Simulation summary

Within PBEsol, CaCd3F8 (Pm-3m) is found to have a cell volume (12 atoms) of 158.0 Å³.
In3AsS6 (No. 166) was studied in r2SCAN+rVV10, where its cell volume (hexagonal axes) equals 687.6 Å³ and its number of formula units Z equals 3.
Within PET-OMAD-S (machine-learned potential), Ba2Ag2Al (No. 71) is found to have a cell volume (Z = 2) of 291.6 Å³ and a volume per atom of 29.16 Å³.
Within r2SCAN, Rb5Au3O2 (No. 55) is found to have a cell volume of 598.8 Å³ and a number of formula units Z of 2.
Within MACE-MPA-0 (machine-learned potential), Hf2Ge (No. 140) is found to have a cell volume of 232.3 Å³ and a number of formula units Z of 4.
TaIrTe4 (No. 10) was studied in r2SCAN+rVV10, where its cell volume equals 165.4 Å³, its number of atoms in the cell equals 6 and its volume per atom equals 27.57 Å³.
Cu16MnGa15Se24S8 (P1) was studied in r2SCAN, where its cell volume equals 1344 Å³ and its number of atoms in the cell equals 64.
Within PET-OMAD-S (machine-learned potential), K7NaS4 (No. 215) is found to have a cell volume of 380.3 Å³ and a number of formula units Z of 1.
Within HSE06+D3, Hg3S2I2 (No. 199) is found to have a cell volume (Z = 4) of 858.8 Å³.
Within PET-OMat-S (machine-learned potential), ordered Sn0.25Si0.75 (No. 42) is found to have a cell volume (16 atoms) of 402.0 Å³.
FrNa2Bi (No. 59) was studied in r2SCAN, where its cell volume (Z = 2) equals 338.4 Å³.
Within PET-MAD-S 1.6 (machine-learned potential), O3-NaCoO2 is found to have a cell volume (hexagonal axes, Z = 3) of 111.4 Å³ and a volume per atom of 9.283 Å³.
Sn2GeSeTe2 (P3m1) was studied in PBEsol, where its cell volume (Z = 1) equals 167.1 Å³.
Within r2SCAN, La2BeB7 (P4bm) is found to have a cell volume (Z = 2) of 235.2 Å³.
ScInCdSe3 (No. 63) was studied in AM05, where its cell volume (24 atoms) equals 604.5 Å³ and its volume per atom equals 25.19 Å³.
In2VF6 (P21/c) was studied in r2SCAN, where its cell volume equals 305.5 Å³, its number of atoms in the cell equals 18 and its volume per atom equals 16.97 Å³.
Within MACE-MPA-0 (machine-learned potential), NbMo3Ru4 (No. 187) is found to have a cell volume of 121.2 Å³ and a number of atoms in the cell of 8.
HfZrGeTiO8 (I-4) was studied in PBE, where its cell volume (24 atoms) equals 259.6 Å³.
Within r2SCAN, Be2C3 (Pnnm) is found to have a cell volume of 81.91 Å³ and a number of formula units Z of 2.
RaMn2Bi2 (No. 139) was studied in r2SCAN+rVV10, where its cell volume (10 atoms) equals 304.3 Å³.
Within r2SCAN, seligmannite PbCuAsS3 is found to have a cell volume of 556.3 Å³, a number of atoms in the cell of 24 and a volume per atom of 23.18 Å³.
Within RPBE, In2Ga2SeTe3 (No. 42) is found to have a cell volume of 1049 Å³ and a number of formula units Z of 4.
Within r2SCAN+D3(BJ), CdO (No. 225) is found to have a cell volume (8 atoms) of 104.3 Å³.
ordered Mg0.2Cd0.8S (No. 82) was studied in PBEsol, where its cell volume (20 atoms) equals 487.1 Å³.